Computed values

orthorhombic Ba5Ga2As6 (Pbam) | r2SCAN+rVV10 | energy above the convex hull: 57 meV atom⁻¹ | cohesive energy per atom: 3.85 eV per atom | N(E_F): 0.05 per eV per atom | bare Sommerfeld coefficient: 1.4 mJ/(mol K²) | crystallographic density D_x: 5.29 g cm⁻³
YZr2As3 (Immm) | r2SCAN | energy above the convex hull: 52 meV atom⁻¹ | cohesive energy per atom: 5.46 eV per atom | N(E_F): 0.37 per eV per atom | bare Sommerfeld coefficient: 5.28 mJ/(mol K²) | crystallographic density D_x: 6.37 g cm⁻³
TaNbCr4 (F-43m) | r2SCAN | energy above the convex hull: 106 meV atom⁻¹ | cohesive energy per atom: 4.62 eV per atom | N(E_F): 0.89 per eV per atom | bare Sommerfeld coefficient: 12.66 mJ/(mol K²) | crystallographic density D_x: 9.73 g cm⁻³ | SOC-corrected formation energy: 0.101 eV per atom
trigonal CaMg2Sb2 (P-3m1), at 4 GPa | PBEsol | lowest q = 0 optical phonon frequency ν_opt (minus sign if imaginary): 85.73 1/cm | mean linear thermal expansivity at 300 K: 10.04 ppm/K | linear thermal expansion coefficient perpendicular to the c axis at 300 K: 8.580 ppm/K | c-axis coefficient of thermal expansion (CTE) at 300 K: 12.97 ppm/K | Gruneisen gamma at 300 K: 1.162 | heat capacity at constant pressure (300 K): 118.00 J/(mol K)
orthorhombic RuAl6 (Cmcm) | r2SCAN | constant-volume heat capacity at 50 K: 24.5 J/(mol K) | constant-volume heat capacity at 100 K: 77.0 J/(mol K) | constant-volume heat capacity at 200 K: 134.4 J/(mol K) | constant-volume heat capacity at 298 K: 154.0 J/(mol K) | constant-volume heat capacity at 600 K: 169.4 J/(mol K) | constant-volume heat capacity at 1000 K: 172.9 J/(mol K)
PrNiGe3 (Cmmm) | ab initio molecular dynamics (r2SCAN, at a learned potential's melting point) | latent heat of fusion (AIMD): 150.5 kJ/mol | solid-to-liquid volumetric change at the melting point: 8.9 % | solid-phase volume V_s at the calculated T_m (AIMD): 20.05 Å³ per atom | AIMD liquid density at the calculated melting point: 6.35 g cm⁻³ | average atomic diffusion coefficient in the melt at the calculated melting point (AIMD): 2.2 10⁻⁵ cm²/s | AIMD density of states at the Fermi level of the liquid at the calculated melting point: 0.51 per eV and atom
orthorhombic CrCo2Os (Cmcm) | r2SCAN | energy above the convex hull: 112 meV atom⁻¹ | cohesive energy per atom: 5.15 eV per atom | N(E_F): 0.55 per eV per atom | bare Sommerfeld coefficient: 5.20 mJ/(mol K²) | crystallographic density D_x: 12.54 g cm⁻³ | SOC-corrected formation energy: 0.112 eV per atom
trigonal Eu2Co2O2SeS (P3m1) | r2SCAN | energy above the convex hull: 7 meV atom⁻¹ | cohesive energy per atom: 5.00 eV per atom | N(E_F): 0.36 per eV per atom | bare Sommerfeld coefficient: 6.72 mJ/(mol K²) | crystallographic density D_x: 6.53 g cm⁻³
Ca3Mn2Ir2O12 (P1) | r2SCAN+U | energy above the convex hull: 101 meV atom⁻¹ | N(E_F): 0.17 per eV per atom | bare Sommerfeld coefficient: 7.8 mJ/(mol K²) | crystallographic density D_x: 6.26 g cm⁻³ | SOC-corrected formation energy: -1.987 eV per atom
tetragonal TaW2Ru2 (I4/mmm) | PBEsol+DMFT | electronic heat capacity coefficient: 13.575 mJ/(mol K²)
EuCu4P3 (P4/mmm) | r2SCAN | energy above the convex hull: 0.0 meV atom⁻¹ | cohesive energy per atom: 4.00 eV per atom | N(E_F): 0.30 per eV per atom | bare Sommerfeld coefficient: 5.60 mJ/(mol K²) | crystallographic density D_x: 6.94 g cm⁻³
orthorhombic ScZrNiCu (Amm2) | r2SCAN | energy above the convex hull: 39 meV atom⁻¹ | cohesive energy per atom: 4.89 eV per atom | N(E_F): 0.73 per eV per atom | bare Sommerfeld coefficient: 6.84 mJ/(mol K²) | crystallographic density D_x: 6.34 g cm⁻³
TiNi5Al2 (I4/mmm) | r2SCAN | energy above the convex hull: 43 meV atom⁻¹ | cohesive energy per atom: 4.92 eV per atom | N(E_F): 0.34 per eV per atom | bare Sommerfeld coefficient: 6.48 mJ/(mol K²) | crystallographic density D_x: 7.07 g cm⁻³
orthorhombic PtCuAu14 (Amm2) | r2SCAN | energy above the convex hull: 29 meV atom⁻¹ | cohesive energy per atom: 3.59 eV per atom | N(E_F): 0.36 per eV per atom | bare Sommerfeld coefficient: 13.6 mJ/(mol K²) | crystallographic density D_x: 18.33 g cm⁻³ | SOC-corrected formation energy: 0.005 eV per atom
tetragonal Ca2PdGa3Al4 (P-4m2) | r2SCAN | energy above the convex hull: 78 meV atom⁻¹ | cohesive energy per atom: 3.61 eV per atom | N(E_F): 0.27 per eV per atom | bare Sommerfeld coefficient: 6.5 mJ/(mol K²) | crystallographic density D_x: 4.30 g cm⁻³
tetragonal Co9Ge4B2 (I-42m) | PBEsol+DMFT at 600 K with a fixed double counting | proportion of states on the magnetic ions at the poorer edge of the DMFT band gap, defined as 0 if the gap is absent or set by a broad band: 0.00 % | electronic heat capacity coefficient by DMFT: 56.5 mJ/(mol K²)
orthorhombic TiV2C2 (Immm) | PBEsol+DMFT | electronic heat capacity coefficient: 4.980 mJ/(mol K²)
ScP3O9 (Cc) | r2SCAN | constant-volume heat capacity at 50 K: 31 J/(mol K) | constant-volume heat capacity at 100 K: 79 J/(mol K) | constant-volume heat capacity at 200 K: 153 J/(mol K) | constant-volume heat capacity at 298 K: 202 J/(mol K) | constant-volume heat capacity at 600 K: 273 J/(mol K) | constant-volume heat capacity at 1000 K: 303 J/(mol K)
In19Sb49Te32 glass | r2SCAN+rVV10 (remark: a learned potential made the glass) | phonon entropy at 300 K: 5.99 k_B per atom | zero-point energy: 17.2 meV atom⁻¹
Ru | PBEsol+DMFT | electronic heat capacity coefficient: 2.200 mJ/(mol K²); vs measured: Sommerfeld coefficient 2.8 mJ/(mol K²) (A3)
Ge0.3Se0.7 glass | r2SCAN+rVV10 (remark: a learned potential made the glass) | phonon entropy at 300 K: 4.79 k_B per atom | zero-point energy: 28.9 meV atom⁻¹
tetragonal La2Pd4SbP3 (P-4m2) | r2SCAN | energy above the convex hull: 109 meV atom⁻¹ | cohesive energy per atom: 4.67 eV per atom | N(E_F): 0.54 per eV per atom | bare Sommerfeld coefficient: 12.7 mJ/(mol K²) | crystallographic density D_x: 7.92 g cm⁻³ | SOC-corrected formation energy: -0.972 eV per atom
Sc5Cu2Bi (I4/mcm) | r2SCAN | energy above the convex hull: 17 meV atom⁻¹ | cohesive energy per atom: 4.15 eV per atom | N(E_F): 1.04 per eV per atom | bare Sommerfeld coefficient: 19.68 mJ/(mol K²) | crystallographic density D_x: 5.53 g cm⁻³ | SOC-corrected formation energy: -0.363 eV per atom
tetragonal YPd2Au (P4/mmm) | r2SCAN | energy above the convex hull: 10 meV atom⁻¹ | cohesive energy per atom: 4.80 eV per atom | N(E_F): 0.18 per eV per atom | bare Sommerfeld coefficient: 1.68 mJ/(mol K²) | crystallographic density D_x: 11.63 g cm⁻³ | SOC-corrected formation energy: -0.874 eV per atom